Simulation summary

Within r2SCAN+rVV10, La8As3NSe4 (R-3m) is found to have a cell volume V (hexagonal axes, Z = 3) of 1315 Å³. Within PBEsol, HfN2W (P-3m1, #164) is found to have a cell volume V (4 atoms) of 42.76 Å³. Within HSEsol, LiZrCoSi (F-43m) is found to have a cell volume V of 202.2 Å³ and a number of atoms in the cell of 16. Within PBEsol+SOC, InLi2NaP2 (P-3m1, #164) is found to have a cell volume V of 106.5 Å³ and a number of atoms in the cell of 6. GePbSe2 (P4/nmm, #129) was studied in PBEsol, where its cell volume V (8 atoms) equals 201.0 Å³. Within PBE, Cd2Bi (P63/mmc) is found to have a cell volume V of 163.4 Å³, a number of formula units Z of 2 and a volume per atom of 27.24 Å³. Within HSE06, Ag6AlNi (P4/mmm, #123) is found to have a cell volume V of 130.8 Å³ and a number of formula units Z of 1. Al4As4SeZn (R3m, #160) was studied in PET-OMat-S (machine-learned potential), where its cell volume V (hexagonal axes, Z = 3) equals 707.5 Å³. GeInSbSe (P3m1) was studied in HSE06+D3(BJ), where its cell volume V (4 atoms) equals 111.6 Å³. Within PBEsol, AlCu2InSe3Te (P1, #1) is found to have a cell volume V (8 atoms) of 191.5 Å³. AuIr2Zn3 (P4/mmm, #123) was studied in HSEsol, where its cell volume V (Z = 1) equals 83.21 Å³. Within r²SCAN, CdHgMg (Pnma, #62) is found to have a cell volume V (Z = 4) of 255.5 Å³. Within revPBE+D3, ZrIr (Pm-3m) is found to have a cell volume V (2 atoms) of 34.54 Å³. Mo6Ti (Fmmm, #69) was studied in r²SCAN, where its cell volume V equals 438.9 Å³ and its number of formula units Z equals 4. Within r2SCAN+U, Sr2HfMoO6 (P21/c) is found to have a cell volume V (20 atoms) of 265.6 Å³. AsI2InPb (P-6m2, #187) was studied in rVV10, where its cell volume V equals 211.3 Å³ and its number of atoms in the cell equals 5. Within PBEsol, Bi2In4SSe (F222, #22) is found to have a cell volume V of 850.5 Å³ and a number of atoms in the cell of 32. GaIn3Te4 (P3m1, #156) was studied in PBE+D3(BJ), where its cell volume V (16 atoms) equals 540.1 Å³. FO7Ta3 (Pmmn, #59) was studied in r2SCAN+rVV10, where its cell volume V (22 atoms) equals 263.8 Å³. Ag2CaGeSi (I4mm, #107) was studied in MACE-MPA-0 (machine-learned potential), where its cell volume V equals 203.1 Å³ and its number of atoms in the cell equals 10. Within r²SCAN, Ni3Sc3Y2 (Pccn, #56) is found to have a cell volume V (Z = 4) of 641.6 Å³ and a volume per atom of 20.05 Å³. Cl6CoSn (R-3, #148) was studied in r²SCAN, where its cell volume V (hexagonal axes) equals 546.7 Å³ and its number of formula units Z equals 3. CsK3SSe (R3m, #160) was studied in PET-OMAD-S (machine-learned potential), where its cell volume V (hexagonal axes) equals 676.8 Å³, its number of formula units Z equals 3 and its volume per atom equals 37.60 Å³. RuPd4CoSi3 (Amm2) was studied in N12, where its cell volume V (Z = 2) equals 240.4 Å³. Co3FeMnNi2Pt (P2/m, #10) was studied in PBEsol, where its cell volume V (8 atoms) equals 90.86 Å³. BaPt (P63/mmc, #194) was studied in CHGNet 0.3.0 (machine-learned potential), where its cell volume V equals 126.3 Å³, its number of atoms in the cell equals 4 and its volume per atom equals 31.57 Å³. Within MACE-MPA-0 (machine-learned potential), As2LaZr (R-3m, #166) is found to have a cell volume V (hexagonal axes, 12 atoms) of 291.2 Å³ and a volume per atom of 24.27 Å³. Within HSEsol, NbRh3 (Pm-3m) is found to have a cell volume V (Z = 1) of 55.67 Å³. HfPt9Sc2 (P4/mmm, #123) was studied in r²SCAN, where its cell volume V (12 atoms) equals 190.2 Å³ and its volume per atom equals 15.85 Å³. Mg2Pb4Se5Te (P3m1, #156) was studied in PBEsol, where its cell volume V equals 410.3 Å³ and its number of atoms in the cell equals 12. B4PuRu (Cmmm, #65) was studied in r²SCAN, where its cell volume V equals 246.2 Å³, its number of atoms in the cell equals 24 and its volume per atom equals 10.26 Å³. CdInSSb (R3m, #160) was studied in PBEsol, where its cell volume V (hexagonal axes) equals 357.1 Å³ and its number of atoms in the cell equals 12.